r2SCAN+D4 run on GaAlP2 (space group P3m1, #156) finished: cell volume V = 80.85 Å³, number of formula units Z = 1, volume per atom = 20.21 Å³
MACE-MPA-0 (machine-learned potential) run on Hf4InB2P (space group P-6m2, #187) finished: cell volume V (Z = 1) = 141.2 Å³
HSE06 run on BaMn2P2 (space group P-3m1) (remark: doubtful: it relaxed to a cell whose proportions differ from the given one's by over 8%) finished: cell volume V = 121.5 Å³, number of atoms in the cell = 5
GAM run on RbZnAs (space group P63/mmc, #194) finished: cell volume V (Z = 2) = 185.7 Å³, volume per atom = 30.94 Å³
SCAN run on V2N (space group P42/mnm) finished: cell volume V (Z = 2) = 63.24 Å³
GFN1-xTB (tight binding) run on Ga3Al5P7As (space group R3m, #160) finished: cell volume V (hexagonal axes) = 1046 Å³, number of formula units Z = 3
PBE run on LaNiP (space group I41md, #109) finished: cell volume V = 230.4 Å³, number of atoms in the cell = 12
PBE run on CdTe (space group P63/mmc, #194) finished: cell volume V = 115.5 Å³, number of atoms in the cell = 4
r2SCAN run on Al2MoO6 (space group P42/mnm) finished: cell volume V = 172.6 Å³, number of formula units Z = 2
PET-OMAD-S (machine-learned potential) run on GaAlPSb (space group R3m, #160) finished: cell volume V (hexagonal axes) = 289.8 Å³, number of atoms in the cell = 12
SCAN+rVV10 run on HfSnPtS6 (space group P-31c, #163) finished: cell volume V (Z = 2) = 393.8 Å³
GFN1-xTB (tight binding) run on Si3C2Ge (space group P3m1, #156) finished: cell volume V (12 atoms) = 183.4 Å³, volume per atom = 15.28 Å³
r2SCAN run on Sc3Co2ZnIn3 (space group P-6, #174) finished: cell volume V (Z = 1) = 164.2 Å³
r2SCAN run on RbAuF2 (space group R-3m, #166) finished: cell volume V (hexagonal axes) = 310.1 Å³, number of atoms in the cell = 12, volume per atom = 25.84 Å³
PBE run on Cr2NBr (space group P3m1, #156) (remark: doubtful) finished: cell volume V (Z = 1) = 57.92 Å³, volume per atom = 14.48 Å³
BEEF-vdW run on La2Ru4SiGe3N2 (space group Amm2, #38) finished: cell volume V = 420.3 Å³, number of formula units Z = 2
r2SCAN run on RbAu (space group P42/mmc) finished: cell volume V = 623.5 Å³, number of formula units Z = 8
PBEsol run on Tl2SiF6 (space group Fm-3m) finished: cell volume V (Z = 4) = 594.8 Å³, volume per atom = 16.52 Å³
r2SCAN-L run on SrCaS2 (space group R-3m) finished: cell volume V (hexagonal axes) = 299.4 Å³, number of atoms in the cell = 12, volume per atom = 24.95 Å³
r2SCAN+rVV10 run on CsRbWS4 (space group P21/m, #11) finished: cell volume V = 440.4 Å³, number of formula units Z = 2, volume per atom = 31.46 Å³
PBEsol run on L10 AuCu (space group P4/mmm, #123) finished: cell volume V (2 atoms) = 28.41 Å³
r2SCAN+rVV10 run on SnBrF (space group Cmce) finished: cell volume V (Z = 8) = 553.7 Å³
PET-OMat-S (machine-learned potential) run on rhombohedral LaNiO3 finished: cell volume V (hexagonal axes) = 351.8 Å³, number of atoms in the cell = 30
MACE-MPA-0 (machine-learned potential) run on VNbO4 (space group P-421m, #113) finished: cell volume V = 139.9 Å³, number of formula units Z = 2